[GGA-PBEsol] Cl6 Cs2 Mn1 Tl1 [Fm-3m, #225] (remark: other calculations of this phase find no net moment): magnetic moment = 4.0 μB per formula unit
[GGA-PBEsol] Ga5 Mn2 [P4/mbm, #127]: magnetic moment = 3.99 μB per formula unit
[r²SCAN] Co8 Cu1 Ni1 Ti2 [P-4m2, #115] (remark: doubtful; another spin order may be lower): magnetic moment = 11.69 μB per formula unit
[LDA+U] Ga1 Gd1 Pd1 [P-62m, #189] (remark: another spin order may be lower): magnetic moment = 7.26 μB per formula unit
[GGA-PBE] vacancy-ordered double perovskite Rb2GeCl6 [Fm-3m]: magnetic moment = 0.00 μB per formula unit
[r²SCAN+rVV10] F2 S2 Zn3 [I-4m2, #119]: magnetic moment = 0.00 μB per formula unit
[GGA-PBEsol] Co2 Na1 Nd2 Si2 [I4/mmm, #139] (remark: 4f moments left out; the magnetic order is undecided): magnetic moment = 0.00 μB per formula unit
[GGA-PBEsol] Ga3 Rh4 Sn2 [R-3m, #166]: magnetic moment = 0.00 μB per formula unit